| Formula | Symmetry | Theory | Real part of the dielectric function at 633 nm | Imaginary relative permittivity (2nk) at 633 nm |
|---|---|---|---|---|
| CaMg3Zn3 | P21/m | r2SCAN | -14 | 20 |
| YCu9Sn2 | P4/mbm | r2SCAN | -7.9 | 25 |
| Nb2Ru3Ga | Cmmm | r2SCAN | 21 | 25 |
| CaSn | I4/mmm | r2SCAN | -2.1 | 16 |
| Sc4Mg5Ag2 | P2/m | r2SCAN | -8.1 | 14 |
| MgHf2N3 | Pnma | r2SCAN | -2.0 | 2.2 |
| Y2MgCu3Ge4 | P-4m2 | r2SCAN | 1.3 | 22 |
| tetragonal Ni12P5 | - | r2SCAN | -2.6 | 18 |
| La4GaPS2 | P2/m | r2SCAN+rVV10 | 0.86 | 6.1 |
| Pd2AgAl | P4/mmm | r2SCAN | -9.7 | 9.5 |
| Ba2IrSnN | P4/mmm | r2SCAN+rVV10 | -4.9 | 5.0 |
| G-phase Ti6Ni16Si7 | - | r2SCAN | 0.25 | 24 |
| LaRhSe | P3m1 | r2SCAN | 11 | 16 |
| LaYCuSi3 | Fmmm | r2SCAN | -1.0 | 22 |
| Pd5AuP2 | Immm | r2SCAN | -7.9 | 14 |
| RhPb2 | I4/mcm | r2SCAN | -7.5 | 22 |
| NbWCrMn | F-43m | r2SCAN | -0.96 | 43 |
| cubic BaPtAs | - | r2SCAN+rVV10 | 8.4 | 12 |
| YSc4Ni5 | P4/mmm | r2SCAN | -1.8 | 7.7 |
| EuPdTl2 | Cmcm | r2SCAN | -2.7 | 18 |
| 1T'-TaTe2 | C2/m | r2SCAN+rVV10 | 5.8 | 13 |
| Sc5Ni2 | Ibam | r2SCAN | 1.8 | 18 |
| Sc3ZnAl2 | P4/mmm | r2SCAN | 0.50 | 27 |
| Nb5GaSb2 | I4/mcm | r2SCAN | -0.02 | 24 |
| La6C2O3N | C2/m | r2SCAN | 3.7 | 4.2 |
| EuAl2 | Fd-3m | r2SCAN | -2.1 | 21 |
| AgCuSe | C2/m | r2SCAN | 7.6 | 5.4 |
| MgAlB14 | Imma | r2SCAN | 6.4 | 2.6 |
| La4PdTe3 | Cmmm | r2SCAN+rVV10 | 3.7 | 3.8 |
| ScHf2AgN | P4/mmm | r2SCAN | 6.5 | 18 |
| YPdZn4 | F-43m | r2SCAN | -6.1 | 44 |
| PdAu2O4 | P4/ncc | r2SCAN | 5.8 | 7.9 |